First-principles data

With r2SCAN+rVV10, we obtain for orthorhombic Sr2BiInSe5 (Cmc21, no. 36) a Pugh's ratio B/G of 1.93, a compressional wave velocity of 3.56 km s⁻¹, a transverse elastic wave velocity vt of 1.97 km s⁻¹, a vm of 2.20 km s⁻¹, a θ_Debye of 215 K and a κ_min of 0.45 W/(m K).

With r²SCAN, we obtain for orthorhombic Y3Ir3Zn (Cmcm, no. 63) (remark: metallic, and in good metals electrons carry most of the heat) a Pugh's ratio B/G of 3.39, a compressional wave velocity of 4.05 km s⁻¹, a transverse elastic wave velocity vt of 1.87 km s⁻¹, a vm of 2.10 km s⁻¹, a θ_Debye of 229 K and a κ_min of 0.58 W/(m K).

Calculations on rhombohedral MgZnTi2O6 (R3, no. 146) with r²SCAN yield a Pugh's ratio B/G of 2.30, a compressional wave velocity of 8.03 km s⁻¹, a transverse elastic wave velocity vt of 4.21 km s⁻¹, a vm of 4.71 km s⁻¹, a θ_Debye of 645 K and a κ_min of 1.9 W/(m K).

Calculations on cubic CaYPd4 (F-43m, no. 216) with r²SCAN (remark: metallic, and in good metals electrons carry most of the heat) yield a Pugh's ratio B/G of 2.87, a compressional wave velocity of 4.58 km s⁻¹, a transverse elastic wave velocity vt of 2.23 km s⁻¹, a vm of 2.51 km s⁻¹, a θ_Debye of 282 K and a κ_min of 0.71 W/(m K).